With r2SCAN+SOC, we obtain for n-type conduction in α-NaFeO2-type SrHfN$_2$ (remark: The undoped crystal's own electrons and holes change the coefficient by 10 μV/K or more up to 10¹⁸ per cm³ at 600 K and up to 10¹⁹ at 900 K, and the second set's often at heavier doping and lower temperature too. Those values hang on the gap, and on giving electrons and holes the same relaxation time. r2SCAN usually makes a gap too narrow. HSE06 gives these bands a gap of 1.13 eV) a highest power factor over relaxation time (300 K) of 9.6 ×10¹⁰ W/(m K² s), a highest power factor over relaxation time (600 K) of 26 ×10¹⁰ W/(m K² s) and a highest power factor over relaxation time (900 K) of 47 ×10¹⁰ W/(m K² s).

Calculations on electrons in BaGaF5 (space group P212121) with r2SCAN+SOC yield a highest power factor over relaxation time (300 K) of 3.2 ×10¹⁰ W/(m K² s), a highest power factor over relaxation time (600 K) of 8.8 ×10¹⁰ W/(m K² s) and a highest power factor over relaxation time (900 K) of 15 ×10¹⁰ W/(m K² s).

Calculations on holes in ScAl3N4 (space group Cm) with r2SCAN+SOC yield a highest power factor over relaxation time (300 K) of 18 ×10¹⁰ W/(m K² s), a highest power factor over relaxation time (600 K) of 29 ×10¹⁰ W/(m K² s) and a highest power factor over relaxation time (900 K) of 31 ×10¹⁰ W/(m K² s).

Calculations on p-type conduction in selenium monosulfide (space group #5) with HSE06+SOC yield a highest power factor over relaxation time (300 K) of 8.8 ×10¹⁰ W/(m K² s), a highest power factor over relaxation time (600 K) of 25 ×10¹⁰ W/(m K² s) and a highest power factor over relaxation time (900 K) of 42 ×10¹⁰ W/(m K² s).

With hybrid DFT (HSE06), we obtain for n-type conduction in rock salt neodymium nitride a highest power factor over relaxation time (300 K) of 8.4 ×10¹⁰ W/(m K² s), a highest power factor over relaxation time (600 K) of 23 ×10¹⁰ W/(m K² s) and a highest power factor over relaxation time (900 K) of 40 ×10¹⁰ W/(m K² s).

Calculations on electrons in RbAu(SeO4)2 (space group C2/m) with HSE06+SOC yield a highest power factor over relaxation time (300 K) of 23 ×10¹⁰ W/(m K² s), a highest power factor over relaxation time (600 K) of 33 ×10¹⁰ W/(m K² s) and a highest power factor over relaxation time (900 K) of 39 ×10¹⁰ W/(m K² s).

With r2SCAN+SOC, we obtain for n-type conduction in BST50 (space group #107) a highest power factor over relaxation time (300 K) of 9.5 ×10¹⁰ W/(m K² s), a highest power factor over relaxation time (600 K) of 25 ×10¹⁰ W/(m K² s) and a highest power factor over relaxation time (900 K) of 53 ×10¹⁰ W/(m K² s).

With r2SCAN+SOC, we obtain for p-type conduction in Ba$_5$BiSbO$_2$ (space group #123) (remark: The undoped crystal's own electrons and holes change the coefficient by 10 μV/K or more up to 10¹⁸ per cm³ at 600 K and up to 10¹⁹ at 900 K, and the second set's often at heavier doping and lower temperature too. Those values, of which some even have their sign reversed, hang on the gap, and on giving electrons and holes the same relaxation time. r2SCAN usually makes a gap too narrow. HSE06 gives these bands a gap of 0.52 eV) a highest power factor over relaxation time (with a coefficient of at least 100 microvolt per K, 300 K) of 2.9 ×10¹⁰ W/(m K² s).

With r2SCAN+SOC, we obtain for holes in Ba4BiPO (space group I4mm) (remark: The undoped crystal's own electrons and holes change the coefficient by 10 μV/K or more up to 10¹⁸ per cm³ at 600 K and up to 10¹⁹ at 900 K, and the second set's often at heavier doping and lower temperature too. Those values hang on the gap, and on giving electrons and holes the same relaxation time. r2SCAN usually makes a gap too narrow. HSE06 gives these bands a gap of 0.69 eV) a highest power factor over relaxation time (300 K) of 3.0 ×10¹⁰ W/(m K² s), a highest power factor over relaxation time (600 K) of 7.5 ×10¹⁰ W/(m K² s) and a highest power factor over relaxation time (900 K) of 12 ×10¹⁰ W/(m K² s).

Calculations on n-type conduction in ScInSe$_2$ (space group #166) with HSE06+SOC yield a highest power factor over relaxation time (300 K) of 13 ×10¹⁰ W/(m K² s), a highest power factor over relaxation time (600 K) of 45 ×10¹⁰ W/(m K² s) and a highest power factor over relaxation time (900 K) of 80 ×10¹⁰ W/(m K² s).

Calculations on n-type conduction in magnesium molybdate (space group #141) with r2SCAN+SOC yield a highest power factor over relaxation time (with a coefficient of at least 100 microvolt per K, 300 K) of 6.8 ×10¹⁰ W/(m K² s).

Calculations on p-type conduction in Mg$_2$Rh$_5$AlB$_2$ (space group #127) with r2SCAN+SOC (remark: The undoped crystal's own electrons and holes change the coefficient by 10 μV/K or more up to 10²¹ per cm³ at 300 K, up to 10²¹ at 600 K and up to 10²¹ at 900 K, and the second set's often at heavier doping and lower temperature too. Those values hang on the overlap, and on giving electrons and holes the same relaxation time. r2SCAN can close a real gap) yield a highest power factor over relaxation time (300 K) of 2.7 ×10¹⁰ W/(m K² s), a highest power factor over relaxation time (600 K) of 9.0 ×10¹⁰ W/(m K² s) and a highest power factor over relaxation time (900 K) of 18 ×10¹⁰ W/(m K² s).